First-principles data

| Crystal | Symmetry | Theory | Result |
|---|---|---|---|
| Ca2Ag5Zn | Cmcm | r²SCAN | volume of the unit cell (32 atoms) 702.1 Å³; volume per atom 21.94 Å³ |
| Pt3Cd3Ga2 | Pm | PET-OMat-S (machine-learned potential) | volume of the unit cell 159.4 Å³; number of formula units Z 1 |
| CuMnTaO$_6$ | No. 102 | r2SCAN+U | volume of the unit cell (Z = 2) 184.5 Å³ |
| Ru$_3$Rh$_3$H$_4$ | No. 166 | r²SCAN | volume of the unit cell (hexagonal axes, Z = 3) 273.9 Å³ |
| RhGe2 | Fm-3m | PBEsol | volume of the unit cell 202.3 Å³; number of formula units Z 4; volume per atom 16.86 Å³ |
| Hf$_3$PtN | No. 62 | r²SCAN | volume of the unit cell (Z = 4) 334.4 Å³; volume per atom 16.72 Å³ |
| Pb₅SSeTe₃ | I4mm, #107 | PET-OMAD-S (machine-learned potential) | volume of the unit cell (20 atoms) 620.7 Å³ |
| MgTi2C | R-3m | PET-MAD-S 1.6 (machine-learned potential) | volume of the unit cell (hexagonal axes) 181.8 Å³; number of atoms in the cell 12; volume per atom 15.15 Å³ |
| Cu$_3$Al | No. 139 | PBEsol | volume of the unit cell (8 atoms) 95.61 Å³ |
| CsIn$_4$Cl$_5$ | No. 87 | r²SCAN | volume of the unit cell (Z = 2) 704.3 Å³; volume per atom 35.21 Å³ |
| SnSiO$_4$ | No. 65 | rigid-ion Morse (force field) | volume of the unit cell 121.0 Å³; number of formula units Z 2 |
| CuV$_2$O$_6$ | No. 2 | r²SCAN | volume of the unit cell 110.5 Å³; number of atoms in the cell 9; volume per atom 12.28 Å³ |
| Sb$_2$OS$_2$ | No. 129 | r2SCAN+rVV10 | volume of the unit cell 199.2 Å³; number of formula units Z 2 |
| Ni$_2$B | No. 140 | rVV10 | volume of the unit cell 106.9 Å³; number of atoms in the cell 12 |
| FeRuGa | Amm2 | MACE-MPA-0 (machine-learned potential) | volume of the unit cell (12 atoms) 163.1 Å³ |
| TiCrIrZn | F-43m | PBEsol | volume of the unit cell (16 atoms) 220.3 Å³; volume per atom 13.77 Å³ |